{"compound": "YAg3S3", "space_group": "R-3", "method": "r²SCAN with spin–orbit coupling", "intrinsic a-axis conductivity normalised by the relaxation time τ at 900 K [×10¹⁸ per Ω m s]": 0.00013, "σ_c/τ (undoped, 900 K) [×10¹⁸ per Ω m s]": 0.00032}
{"compound": "Hg2RuBr8", "space_group": "P-1", "method": "r²SCAN+rVV10", "max. atomic-sphere spin moment m_s [μ_B]": 1.29}
{"compound": "Ru4RhPdAg6Zn3Ge2Si", "space_group": "P4mm", "method": "GGA-PBEsol", "B_0 [GPa]": 163}
{"compound": "La2SnTe", "space_group": "C2/c", "method": "r²SCAN+rVV10", "La 5d partial density of states at the Fermi level per eV per La atom": 0.15, "La 4f partial density of states at the Fermi level per eV per La atom": 0.037, "Sn 5s partial density of states at the Fermi level per eV per Sn atom": 0.001, "Sn 5p partial density of states at the Fermi level per eV per Sn atom": 0.27, "Te 5s partial density of states at the Fermi level per eV per Te atom": 0.001, "Te 5p partial density of states at the Fermi level per eV per Te atom": 0.041}
{"compound": "InAlPSb", "space_group": "P2221", "method": "PET-MAD-S 1.6 (machine-learned potential)", "remark": "without LO-TO splitting", "highest optical phonon frequency at Γ [cm-1]": 367}
{"compound": "CaZn11", "space_group": "I41/amd", "method": "r²SCAN", "interband part of Im ε(ω) at a photon energy of 3 eV": 15, "interband part of Im ε(ω) at a photon energy of 5 eV": 3.5}
{"compound": "KTlCl4", "space_group": "I41/a", "method": "r²SCAN+rVV10", "single-axis rms displacement u_rms (K, 298 K) [angstrom]": 0.182, "single-axis rms displacement u_rms (Tl, 298 K) [angstrom]": 0.168, "single-axis rms displacement u_rms (Cl, 298 K) [angstrom]": 0.197}
{"compound": "La2AgSn2 (001)", "space_group": "C2/m", "system": "top layer La, then Sn", "method": "r²SCAN", "outward relaxation of surface La atoms relative to the slab center [angstrom]": -0.07}